Calculated properties

[revPBE] orthorhombic LiMnPO4 in Pnma: static dielectric constant = 14.6
[HSE06] rhombohedral Ho3ScO6 in R-3: static dielectric constant = 12.4
[PBEsol] CaAlAsO in P63mc: static dielectric constant = 12.7
[r²SCAN] cubic PdTl2F6 in Fm-3m, -0.75% uniaxial strain along [110]: static dielectric constant = 12.4